DFT results

crystal  space group  method  result
TlGe2Te3  P-31m  r2SCAN+rVV10  unit cell volume 399.5 Å³; number of atoms in the cell 12; volume per atom 33.29 Å³
Ca3ZnO  Pm-3m  MACE-MPA-0 (machine-learned potential)  unit cell volume (Z = 1) 114.1 Å³; volume per atom 22.81 Å³